| Formula | Symmetry | System | experimental value | Method | Result |
|---|---|---|---|---|---|
| tetragonal Ti2Nb2Zn | I4/mmm, No. 139 | spin-orbit: if heavy | - | r2SCAN with the coupling to phonons | r2SCAN electronic specific heat coefficient γ, including any spin-orbit correction 23.24 mJ/(mol K²) |
| orthorhombic Sc3SbTe2 | Immm, No. 71 | - | - | Eliashberg theory (on r2SCAN's linear response, with PBEsol's spin-orbit correction) | r2SCAN electronic specific heat coefficient γ, including any spin-orbit correction 12.36 mJ/(mol K²); r2SCAN superconducting critical temperature from the anisotropic Eliashberg equations with any spin–orbit coupling (SOC) correction applied 0.2 K; EPC constant λ 0.38; Tc (isotropic Migdal–Eliashberg) 0.2 K; r2SCAN London penetration depth λL in the clean limit, including any SOC correction 56 nm; intrinsic coherence length ξ0 2859 nm |
| cubic Ga3S4 | Fd-3m, No. 227 | - | - | r2SCAN with the coupling to phonons | r2SCAN electronic specific heat coefficient γ, including any spin-orbit correction 6.12 mJ/(mol K²) |
| Pt2Ge | I4/mmm | - | - | Eliashberg theory (on r2SCAN's linear response, with PBEsol's spin-orbit correction) | r2SCAN electronic specific heat coefficient γ, including any spin-orbit correction 2.36 mJ/(mol K²); r2SCAN superconducting critical temperature from the anisotropic Eliashberg equations with any spin–orbit coupling (SOC) correction applied 0.2 K; r2SCAN electron-phonon coupling constant λ including any spin-orbit correction 0.29; superconducting critical temperature Tc (isotropic Migdal–Eliashberg, r2SCAN, with any spin–orbit coupling correction) 0.0 K; electron–phonon coupling constant times mean square phonon energy 49.9 meV²; Allen-Dynes logarithmic average frequency ωln (r2SCAN, any SOC correction included) 9.0 meV |
| orthorhombic Ca2GaSi3 | Imm2, No. 44 | - | - | r2SCAN with the coupling to phonons | r2SCAN electronic specific heat coefficient γ, including any spin-orbit correction 6.82 mJ/(mol K²) |
| tetragonal TaNb2Sn | P4/mmm, No. 123 | - | TaNb2Sn (Pm-3n): superconducting temperature = 16.4 K | Eliashberg theory (on r2SCAN's linear response, with PBEsol's spin-orbit correction) | r2SCAN electronic specific heat coefficient γ, including any spin-orbit correction 9.47 mJ/(mol K²); r2SCAN superconducting critical temperature from the anisotropic Eliashberg equations with any spin–orbit coupling (SOC) correction applied 0.4 K; EPC constant λ 0.39; Tc (isotropic Migdal–Eliashberg) 0.3 K; r2SCAN London penetration depth λL in the clean limit, including any SOC correction 64 nm; clean-limit coherence length (r2SCAN, with any SOC correction) 1339 nm |
| PdGa2 | Fm-3m | spin-orbit: if heavy | - | r2SCAN with the coupling to phonons | r2SCAN electronic specific heat coefficient γ, including any spin-orbit correction 4.57 mJ/(mol K²) |
| tetragonal NaTl3 | I4/mmm, No. 139 | - | - | Eliashberg theory (on r2SCAN's linear response, with PBEsol's spin-orbit correction) | r2SCAN electronic specific heat coefficient γ, including any spin-orbit correction 11.55 mJ/(mol K²); r2SCAN superconducting critical temperature from the anisotropic Eliashberg equations with any spin–orbit coupling (SOC) correction applied 4.9 K; r2SCAN electron-phonon coupling constant λ including any spin-orbit correction 1.52; superconducting critical temperature Tc (isotropic Migdal–Eliashberg, r2SCAN, with any spin–orbit coupling correction) 4.9 K; r2SCAN pairing gap variation over the Fermi surface, with spin-orbit correction if any 11 %; r2SCAN London penetration depth λL in the clean limit, including any SOC correction 53 nm |
| monoclinic Zr8Re | C2/m, No. 12 | - | - | Eliashberg theory (on r2SCAN's linear response, with PBEsol's spin-orbit correction) | r2SCAN electronic specific heat coefficient γ, including any spin-orbit correction 32.87 mJ/(mol K²); r2SCAN superconducting critical temperature from the anisotropic Eliashberg equations with any spin–orbit coupling (SOC) correction applied 4.1 K; EPC constant λ 0.71; Tc (isotropic Migdal–Eliashberg) 3.9 K; r2SCAN pairing gap variation over the Fermi surface, with spin-orbit correction if any 20 %; r2SCAN London penetration depth λL in the clean limit, including any SOC correction 89 nm |
| Al3S4 | Fd-3m | spin-orbit: if heavy | - | r2SCAN with the coupling to phonons | r2SCAN electronic specific heat coefficient γ, including any spin-orbit correction 5.24 mJ/(mol K²) |
| trigonal Mg2TiN2 | P-3m1, No. 164 | - | - | r2SCAN with the coupling to phonons | r2SCAN electronic specific heat coefficient γ, including any spin-orbit correction 5.30 mJ/(mol K²) |
| cubic Ni2ZnIn | Fm-3m, No. 225 | spin-orbit: if heavy | - | r2SCAN with the coupling to phonons | r2SCAN electronic specific heat coefficient γ, including any spin-orbit correction 6.67 mJ/(mol K²) |
| rhombohedral Au2Sb3 | R-3m, No. 166 | - | - | Eliashberg theory (on r2SCAN's linear response, with PBEsol's spin-orbit correction) | r2SCAN electronic specific heat coefficient γ, including any spin-orbit correction 12.79 mJ/(mol K²); r2SCAN superconducting critical temperature from the anisotropic Eliashberg equations with any spin–orbit coupling (SOC) correction applied 6.4 K; EPC constant λ 1.05; Tc (isotropic Migdal–Eliashberg) 6.2 K; r2SCAN pairing gap variation over the Fermi surface, with spin-orbit correction if any 31 %; r2SCAN London penetration depth λL in the clean limit, including any SOC correction 44 nm |
| orthorhombic La2NiN | Cmcm, No. 63 | - | - | r2SCAN with the coupling to phonons | r2SCAN electronic specific heat coefficient γ, including any spin-orbit correction 7.60 mJ/(mol K²) |
| cubic TiTc2Si | Fm-3m, No. 225 | spin-orbit: if heavy | - | r2SCAN with the coupling to phonons | r2SCAN electronic specific heat coefficient γ, including any spin-orbit correction 15.05 mJ/(mol K²) |
| orthorhombic Ho3GeSe2 | Immm, No. 71 | - | - | r2SCAN with the coupling to phonons | r2SCAN electronic specific heat coefficient γ, including any spin-orbit correction 4.45 mJ/(mol K²) |